## W5Rh (P4/mmm), on the lattice of Cr5Rh
PBEsol+DMFT results
largest paramagnetic-state d-shell local moment at long times: 0.111 Bohr magnetons
maximum instantaneous local moment of a d shell: 1.249 Bohr magnetons
QP mass enhancement: 1.037

## PtMnLaGe$_2$ (I$\bar{4}$m2)
PBEsol+DMFT results
largest paramagnetic-state d-shell local moment at long times: 3.261 Bohr magnetons
maximum instantaneous local moment of a d shell: 3.468 Bohr magnetons

## TaTiGe (P4/nmm)
PBEsol+DMFT results
largest paramagnetic-state d-shell local moment at long times: 0.197 Bohr magnetons
maximum instantaneous local moment of a d shell: 1.650 Bohr magnetons
QP mass enhancement: 1.183

## Bi$_2$O$_2$Se (I4/mmm), Nb$_\text{Bi}$ defect, 1/10 substitution
PBEsol+DMFT results
largest paramagnetic-state d-shell local moment at long times: 1.653 Bohr magnetons
maximum instantaneous local moment of a d shell: 2.027 Bohr magnetons

## Mn$_8$PtPdCo$_2$ (C2/m)
PBEsol+DMFT results
largest paramagnetic-state d-shell local moment at long times: 1.892 Bohr magnetons
maximum instantaneous local moment of a d shell: 2.710 Bohr magnetons
QP mass enhancement: 3.774

## GaRu$_5$ (Cmmm)
PBEsol+DMFT results
largest paramagnetic-state d-shell local moment at long times: 0.299 Bohr magnetons
maximum instantaneous local moment of a d shell: 1.583 Bohr magnetons
QP mass enhancement: 1.256

## B2 AlCo (Pm-3m)
PBEsol+DMFT results
largest paramagnetic-state d-shell local moment at long times: 0.141 Bohr magnetons
maximum instantaneous local moment of a d shell: 1.314 Bohr magnetons
QP mass enhancement: 1.388

## FeSbO4 (I41/a), at 6 GPa
PBEsol+DMFT results
largest paramagnetic-state d-shell local moment at long times: 4.699 Bohr magnetons
maximum instantaneous local moment of a d shell: 4.727 Bohr magnetons

## Ga$_8$Co$_4$Y (I4/mmm), V$_\text{Ga}^{0}$ defect (14-fold site), 26-atom simulation cell
PBEsol+DMFT results
largest paramagnetic-state d-shell local moment at long times: 0.228 Bohr magnetons
maximum instantaneous local moment of a d shell: 1.410 Bohr magnetons

## PtCo$_2$CrN (P4/mmm)
PBEsol+DMFT results
largest paramagnetic-state d-shell local moment at long times: 1.450 Bohr magnetons
maximum instantaneous local moment of a d shell: 2.463 Bohr magnetons
QP mass enhancement: 2.209

## Ti$_6$O (P$\bar{3}$1m), ε = +2% along [0001], all other strain components zero
PBEsol+DMFT results
largest paramagnetic-state d-shell local moment at long times: 0.133 Bohr magnetons
maximum instantaneous local moment of a d shell: 1.652 Bohr magnetons
QP mass enhancement: 1.259

## (10$\bar{1}$0) CoRh surface (P$\bar{3}$m1), film thickness 4.5 Å
PBEsol+DMFT results
largest paramagnetic-state d-shell local moment at long times: 1.415 Bohr magnetons
maximum instantaneous local moment of a d shell: 1.829 Bohr magnetons
QP mass enhancement: 2.623

## CuTiZr$_2$ (P4/mmm), +1% (100) biaxial strain
PBEsol+DMFT results
largest paramagnetic-state d-shell local moment at long times: 0.091 Bohr magnetons
maximum instantaneous local moment of a d shell: 1.638 Bohr magnetons
QP mass enhancement: 1.046

## Pt2FeNi (Imm2)
PBEsol+DMFT results
largest paramagnetic-state d-shell local moment at long times: 2.698 Bohr magnetons
maximum instantaneous local moment of a d shell: 2.881 Bohr magnetons

## Nb (Im-3m)
PBEsol+DMFT results
largest paramagnetic-state d-shell local moment at long times: 0.169 Bohr magnetons
maximum instantaneous local moment of a d shell: 1.746 Bohr magnetons
QP mass enhancement: 1.125

## Pt$_4$Fe$_3$Si (I4/mmm), lattice parameters set to Fe$_3$Co$_4$Si values
PBEsol+DMFT results
largest paramagnetic-state d-shell local moment at long times: 1.990 Bohr magnetons
maximum instantaneous local moment of a d shell: 2.379 Bohr magnetons
QP mass enhancement: 3.866

## zeta-Zn$_{13}$Fe, -1.2% (001) biaxial strain
PBEsol+DMFT results
largest paramagnetic-state d-shell local moment at long times: 0.305 Bohr magnetons
maximum instantaneous local moment of a d shell: 1.634 Bohr magnetons
QP mass enhancement: 1.221

## Ti2Mo5Co (Pmmm)
PBEsol+DMFT results
largest paramagnetic-state d-shell local moment at long times: 0.499 Bohr magnetons
maximum instantaneous local moment of a d shell: 1.766 Bohr magnetons
QP mass enhancement: 1.336

## Pt$_5$Co (C2/m)
PBEsol+DMFT results
largest paramagnetic-state d-shell local moment at long times: 1.654 Bohr magnetons
maximum instantaneous local moment of a d shell: 1.914 Bohr magnetons

## NbHfCN (Pmma)
PBEsol+DMFT results
largest paramagnetic-state d-shell local moment at long times: 0.065 Bohr magnetons
maximum instantaneous local moment of a d shell: 1.621 Bohr magnetons
QP mass enhancement: 1.051

## (1 0 0) AlNi$_2$Pt$_6$ surface (C2/m), film thickness 8.1 Å
PBEsol+DMFT results
largest paramagnetic-state d-shell local moment at long times: 0.819 Bohr magnetons
maximum instantaneous local moment of a d shell: 1.065 Bohr magnetons

## Pb$_6$CoLa (P4/mmm)
PBEsol+DMFT results
largest paramagnetic-state d-shell local moment at long times: 0.599 Bohr magnetons
maximum instantaneous local moment of a d shell: 1.482 Bohr magnetons
QP mass enhancement: 1.434

## Ni2STe (P-4m2), on the lattice of Cu2STe
PBEsol+DMFT results
largest paramagnetic-state d-shell local moment at long times: 0.226 Bohr magnetons
maximum instantaneous local moment of a d shell: 1.081 Bohr magnetons
QP mass enhancement: 1.615

## CuNiCo$_2$ (I$\bar{4}$m2)
PBEsol+DMFT results
largest paramagnetic-state d-shell local moment at long times: 1.315 Bohr magnetons
maximum instantaneous local moment of a d shell: 1.750 Bohr magnetons

## GaCo$_4$Y (F$\bar{4}$3m), ε = -3% along [001], all other strain components zero
PBEsol+DMFT results
largest paramagnetic-state d-shell local moment at long times: 0.604 Bohr magnetons
maximum instantaneous local moment of a d shell: 1.534 Bohr magnetons
QP mass enhancement: 2.042

## Cr2VNb2N5 (P1)
PBEsol+DMFT results
largest paramagnetic-state d-shell local moment at long times: 2.237 Bohr magnetons
maximum instantaneous local moment of a d shell: 2.656 Bohr magnetons

## Ni$_2$Pb$_3$O$_5$ (Cmmm)
PBEsol+DMFT results
largest paramagnetic-state d-shell local moment at long times: 1.764 Bohr magnetons
maximum instantaneous local moment of a d shell: 1.842 Bohr magnetons

## (0 0 1) Ni$_5$Pt$_2$ surface (C2/m), film thickness 11.3 Å
PBEsol+DMFT results
largest paramagnetic-state d-shell local moment at long times: 0.748 Bohr magnetons
maximum instantaneous local moment of a d shell: 1.057 Bohr magnetons

## TiLuSi (P4/nmm)
PBEsol+DMFT results
largest paramagnetic-state d-shell local moment at long times: 0.287 Bohr magnetons
maximum instantaneous local moment of a d shell: 1.654 Bohr magnetons
QP mass enhancement: 1.214

## NbHf$_2$N$_3$ (Immm)
PBEsol+DMFT results
largest paramagnetic-state d-shell local moment at long times: 0.122 Bohr magnetons
maximum instantaneous local moment of a d shell: 1.611 Bohr magnetons
QP mass enhancement: 1.084

## Sn$_2$Pd (Fm$\bar{3}$m), ε = +3% along [001], all other strain components zero
PBEsol+DMFT results
largest paramagnetic-state d-shell local moment at long times: 0.023 Bohr magnetons
maximum instantaneous local moment of a d shell: 0.709 Bohr magnetons
QP mass enhancement: 1.007

## WMo3S7Te (P3m1)
PBEsol+DMFT results
largest paramagnetic-state d-shell local moment at long times: 0.000 Bohr magnetons
maximum instantaneous local moment of a d shell: 1.750 Bohr magnetons